monoclinic Sn3Cu7 (space group C2/m, no. 12), +1.5% uniaxial strain along [001] by vdW-DF2 => N(E) within ~0.2 eV of EF 0.312 states/eV per atom